DFT results

Within r2SCAN+rVV10, the I4_1/amd Mo2N (001)/P-4m2 AlInAs2 (001) [zincblende (100)] interface is found to have a shortest distance across of 2.70 Å and an interface dipole of -0.60 eV.
the I4/mmm Y2BiO2 (001)/Fm-3m PbS (100) interface was studied in r2SCAN+rVV10, where its shortest distance across equals 2.79 Å and its interface dipole equals 0.533 eV.
P63/mmc V2AlC(0001) on P42/mnm SnO2(101) was studied in r2SCAN+rVV10, where its shortest distance across equals 1.92 Å and its interface dipole equals -0.64 eV.
the Pm-3m PdCu3 (100)/P6_3/mmc GaS (0001) interface was studied in r2SCAN+rVV10, where its shortest distance across equals 2.38 Å and its interface dipole equals 0.60 eV.
the Fm-3m TaN (100)/P-4m2 HgCdTe2 (001) [zincblende (100)] interface was studied in r2SCAN+rVV10, where its shortest distance across equals 2.85 Å and its interface dipole equals -1.02 eV.
Within r2SCAN+rVV10, the P6_3/mmc Mo2GaC (0001)/P6_3/mmc MgMoN2 (10-10) interface is found to have a shortest distance across of 2.31 Å and an interface dipole of 1.23 eV.
Within r2SCAN+rVV10, P4/nmm ZrS(001) on R-3m SrCN2(01-12) is found to have a shortest distance across of 2.29 Å and an interface dipole of 1.12 eV.
Within r2SCAN+rVV10, the Cmcm NiB (010)/P6_3mc CdS (10-10) interface is found to have a shortest distance across of 2.31 Å and an interface dipole of 0.0245 eV.
P63/mmc Ti2AlC(0001) on P63/mmc Li3As(0001) was studied in r2SCAN+rVV10, where its shortest distance across equals 2.55 Å and its interface dipole equals 2.69 eV.
the I4/mmm In (101)/Ia-3 Lu2O3 (110) interface, lattice match 2 was studied in r2SCAN+rVV10, where its shortest distance across equals 2.29 Å and its interface dipole equals 1.89 eV.
the I-42d SiO2 (110)/Pmc2_1 AlInN2 (010) [wurtzite (10-10)] interface was studied in r2SCAN+rVV10, where its shortest distance across equals 1.70 Å.
the P4/mmm NbIr (100)/P-4m2 Ga2AsP (100) [zincblende (110)] interface was studied in r2SCAN+rVV10, where its shortest distance across equals 2.22 Å and its interface dipole equals -0.10 eV.
Within r2SCAN+rVV10, P-6m2 NbN(10-11) on C2/c Y2MoO6(110) is found to have a shortest distance across of 2.02 Å and an interface dipole of -1.10 eV.
the Pm-3m YMg (110)/I-42m NiSi3P4 (102) interface was studied in r2SCAN+rVV10, where its shortest distance across equals 2.63 Å and its interface dipole equals -1.09 eV.
Within r2SCAN+rVV10, the Pbam Y4C5 (010)/P-3m1 CaMg2Bi2 (0001) interface is found to have a shortest distance across of 2.07 Å.
the P3_121 GeO2 (10-10)/Pnma NdBO3 (011) interface was studied in r2SCAN+rVV10, where its shortest distance across equals 1.84 Å.
Within r2SCAN+rVV10, Im-3m Nb(110) on I41/a ZrGeO4(001) is found to have a shortest distance across of 2.06 Å and an interface dipole of 0.39 eV.
Within r2SCAN+rVV10, the I4/mmm In (101)/Pca2_1 Bi2MoO6 (110) interface is found to have a shortest distance across of 2.23 Å and an interface dipole of -0.0389 eV.
the I-42d SiO2 (100)/P-4m2 AlInAs2 (100) [zincblende (110)] interface was studied in r2SCAN+rVV10, where its shortest distance across equals 1.73 Å.
Within r2SCAN+rVV10, the I-4 Ni3P (110)/P4/nmm LaOBr (001) interface is found to have a shortest distance across of 2.58 Å and an interface dipole of 0.633 eV.
Within r2SCAN+rVV10, the I4/mmm ZrAl3 (101)/F-43m LiZnP (110) interface is found to have a shortest distance across of 2.46 Å and an interface dipole of 0.824 eV.
Within r2SCAN+rVV10, the Fm-3m Al (110)/F-43m CuBr (110) interface is found to have a shortest distance across of 2.40 Å and an interface dipole of -0.581 eV.
Within r2SCAN+rVV10, P6/mmm VB2(10-11) on F-43m ZnS(110) is found to have a shortest distance across of 1.94 Å and an interface dipole of 0.407 eV.
Within r2SCAN+rVV10, the Pm-3m ScPd3 (100)/P6_3/mmc MnTe (10-12) interface is found to have a shortest distance across of 2.56 Å and an interface dipole of 0.63 eV.
the Fm-3m Ag (111)/R-3m SrCN2 (11-20) interface, lattice match 3 was studied in r2SCAN+rVV10, where its shortest distance across equals 2.45 Å and its interface dipole equals 1.65 eV.
the Pnnm NiSb2 (010)/P6_3/mmc GaS (0001) interface was studied in r2SCAN+rVV10, where its shortest distance across equals 3.38 Å and its interface dipole equals 0.19 eV.
the P-42_1m BaTe3 (001)/P-43m Cu3TaS4 (100) interface was studied in r2SCAN+rVV10, where its shortest distance across equals 2.68 Å.
Within r2SCAN+rVV10, Pm-3m TmAu(111) on P-3m1 SrMg2As2(0001) is found to have a shortest distance across of 2.64 Å and an interface dipole of -0.13 eV.
the C2/c Pd5B2 (100)/R-3m GeSb2Te4 (0001) interface was studied in r2SCAN+rVV10, where its shortest distance across equals 2.56 Å and its interface dipole equals 0.0166 eV.
Within r2SCAN+rVV10, the Fd-3m HfW2 (110)/Cmce BaSiN2 (010) interface is found to have a shortest distance across of 2.23 Å and an interface dipole of 5.04 eV.
the Fm-3m NiSi2 (111)/P4_2/mnm MgSb2O6 (001) interface was studied in r2SCAN+rVV10, where its shortest distance across equals 1.64 Å and its interface dipole equals -0.30 eV.
Fddd TiSi2(111) on P63/m LaBr3(10-10) was studied in r2SCAN+rVV10, where its shortest distance across equals 3.09 Å and its interface dipole equals -0.16 eV.